## Hf7ZrO16 (space group P1), O vacancy defect, 1a site at (0.19, 0.55, 0.4)
r2SCAN with HSE06 band edges results
remark: further charges may be stable
E_ZPL (hole capture, initial charge +1): 3.53 eV
relaxation energy for hole capture in charge state +1: 1.07 eV
average phonon energy for hole capture in charge state +1: 51 meV
HR factor S, lower limit (h⁺ capture, charge state +1): 21.1
classical hole capture barrier (q = +1): 1.43 eV
emission maximum assuming radiative hole capture by a center of charge +1: 2.46 eV

## CaMnO(BO3) (space group Pnma)
r2SCAN+U results
Curie temperature: 17 K
magnetic ordering temperature in the mean-field approximation: 77 K
Curie–Weiss temperature: 77 K
bandwidth of the spin-wave dispersion: 22 meV
magnon stiffness constant D: 4.5 meV Å²
magnetic exchange stiffness (A_ex): 0.10 pJ/m